DFT results

VGa3 (I4/mmm) / DFT (r2SCAN) / magnetic moment per atom: 0.0 μB/atom
TaTl3Se6 (P1, No. 1) / DFT (r2SCAN) / magnetic moment per atom: 0.0 μB/atom
RbPO3 (Cmc21) / DFT (PBE) / magnetic moment per atom: 0.0 μB/atom
ScReSi (P-62m) / DFT (r2SCAN) / magnetic moment per atom: 0.0 μB/atom
TiLaO3F (Pnma, No. 62) / DFT (r2SCAN) / magnetic moment per atom: 0.0 μB/atom
BiCaO2Cl (Amm2, No. 38) / r2SCAN+rVV10 / magnetic moment per atom: 0.0 μB/atom
D022-scandium trialuminide (I4/mmm, No. 139) / DFT (r2SCAN) / magnetic moment per atom: 0.0 μB/atom
Fe4YLaB4 (P4/mmm, No. 123) / DFT (r2SCAN) / magnetic moment per atom: 0.0 μB/atom
ZrY3Te4 (Pm-3m, No. 221) / DFT (r2SCAN) / magnetic moment per atom: 0.0 μB/atom
In2CaTe4 (I-42m, No. 121) / DFT (r2SCAN) / magnetic moment per atom: 0.0 μB/atom
NaAs4O6Br (P6/mmm, No. 191) / r2SCAN+rVV10 / magnetic moment per atom: 0.0 μB/atom
VAlBO4 (Cmcm, No. 63) / r2SCAN+U / magnetic moment per atom: 0.0 μB/atom
BaSrO2 (P63/mmc) / HSEsol / magnetic moment per atom: 0.0 μB/atom
BePtSi3 (P3m1, No. 156) / DFT (r2SCAN) / magnetic moment per atom: 0.0 μB/atom
zirconium diphosphide (ZrP2) (Pnma, No. 62) / DFT-LDA / magnetic moment per atom: 0.0 μB/atom
MgCa2BaSi2O8 (P-3, No. 147) / DFT (r2SCAN) / magnetic moment per atom: 0.0 μB/atom
Pd2HoGe2 (I4/mmm, No. 139) / DFT (r2SCAN) (remark: 4f moments left out) / magnetic moment per atom: 0.0 μB/atom
iron oxychloride (FeOCl) (P4_2/m, No. 84) / r2SCAN+rVV10 / magnetic moment per atom: 0.0 μB/atom
LiNa3K2Sb2 (R3m, No. 160) / DFT (r2SCAN) / magnetic moment per atom: 0.0 μB/atom
manganese(III) fluoride (MnF3) (P6_322, No. 182) / DFT (r2SCAN) / magnetic moment per atom: 1.0 μB/atom
Rh3Se8 (R-3, No. 148) / DFT (r2SCAN) / magnetic moment per atom: 0.0 μB/atom
V3KO6 (P-1, No. 2) / r2SCAN+U (remark: the magnetic order is undecided) / magnetic moment per atom: 0.4 μB/atom
RuNaO3 (Im-3, No. 204) / DFT (r2SCAN) / magnetic moment per atom: 0.0 μB/atom
LiGe2N3 (Cmc2_1, No. 36) / DFT (PBE) / magnetic moment per atom: 0.0 μB/atom
GaLuCsF7 (P4mm, No. 99) / DFT (r2SCAN) / magnetic moment per atom: 0.0 μB/atom
NaLiB2F8 (F-43m, No. 216) / DFT (PBE) / magnetic moment per atom: 0.0 μB/atom
AlH2AsO5 (Cm, No. 8) / r2SCAN+rVV10 / magnetic moment per atom: 0.0 μB/atom
NbInSr2O6 (P2_1/c, No. 14) / DFT (r2SCAN) / magnetic moment per atom: 0.0 μB/atom
Fe3AlO6 (Ima2) / DFT (r2SCAN) / magnetic moment per atom: 0.0 μB/atom
RhNa3F6 (Fm-3m, No. 225) / r2SCAN+rVV10 / magnetic moment per atom: 0.0 μB/atom
lithium hydroxide (LiOH) (P2_12_12_1, No. 19) / DFT (r2SCAN) / magnetic moment per atom: 0.0 μB/atom
BaCu2Te2 (Pnma) / DFT (r2SCAN) / magnetic moment per atom: 0.0 μB/atom